Calculated properties

BaSrTiRuO6 in F-43m, uniaxial [111] strain of +1.5% by HSE → computed energy band gap 0.00 eV
Ti3CoPt2 in P4/mmm by r²SCAN → EFG tensor eigenvalue Vzz for Co 3.44 ×10²¹ V/m², EFG asymmetry parameter η at the Co site 0.00, Co quadrupolar coupling constant CQ (absolute value) 35.0 MHz, highest-frequency Co NQR line 7.50 MHz
LaAgGa2Al4 in P4/mmm by r²SCAN → EFG tensor eigenvalue Vzz for Ga -0.72 ×10²¹ V/m², EFG asymmetry parameter η at the Ga site 0.00, Ga quadrupolar coupling constant CQ (absolute value) 2.99 MHz, highest-frequency Ga NQR line 1.50 MHz, EFG tensor eigenvalue Vzz for Al 1.52 ×10²¹ V/m², EFG asymmetry parameter η at the Al site 0.60
Mg2IrH5 in P4/nmm by HSEsol → computed energy band gap 1.25 eV
Ba2RhPtBi4 in Amm2 by r²SCAN+rVV10 → imaginary part of the interband dielectric function at 3 eV 9.5, imaginary part of the interband dielectric function at 5 eV 8.3
β-HfNBr, negative charge carriers (e⁻) by HSE06+SOC → Seebeck coefficient α for a doping density of 1e+18/cm³ at 600 K -648 uV/K, Seebeck coefficient α for a doping density of 1e+19/cm³ at 600 K -450 uV/K, Seebeck coefficient α for a doping density of 1e+20/cm³ at 600 K -252 uV/K, Seebeck coefficient α for a doping density of 1e+21/cm³ at 600 K -68 uV/K
Ca4Sb2S in I-42d by HSE06+SOC → intrinsic carrier concentration at 900 K 5e+15 cm^-3
Rb2NaMnF6 in I4/mmm by HSE → high-frequency dielectric constant ε∞ 2.15, refractive index 1.47, birefringence magnitude 0.033, optical reflectivity at photon energies below Eg 0.036, high-frequency polarizability α∞ 9.94 Å³ per formula unit
Rb3Np2VS6 in C2/m by r²SCAN+rVV10 → energy above the convex hull 37 meV per atom, cohesive energy 4.68 eV atom⁻¹, theoretical density 5.15 g/cm³, formation energy per atom including spin-orbit coupling -1.683 eV atom⁻¹
MgNbRu2 in P4/mmm by r²SCAN → avg. Im ε_inter for λ from 800 to 2500 nm 20
Sc6RhAs2 in P-62m by r²SCAN → hyperbolic bandwidth 0.00 eV, avg. Im ε_inter for λ from 800 to 2500 nm 33
W3CrO12 in Cm by HSE (remark: doubtful: the cells may differ in a second way, such as a distortion that only some of them made, so their differences needn't come from the stated change) → computed energy band gap 2.29 eV
Au2Al2Sn in P63/mmc by r²SCAN → density of states at the Fermi level 0.25 per eV per atom
K3Na3ScCl8 in R-3m by r²SCAN+rVV10 → first-neighbor distance r(Sc–Cl) 2.64 angstrom, first-neighbor distance r(Na–Cl) 2.81 angstrom, first-neighbor distance r(K–Cl) 3.05 angstrom
VRuNi2 in P4/mmm by HISS → computed energy band gap 0.00 eV
Y3Ag4Al4 in Immm by r²SCAN → optical reflectivity R at 450 nm 36 %, optical reflectivity R at 550 nm 47 %, optical reflectivity R at 633 nm 55 %, optical reflectivity R at 650 nm 57 %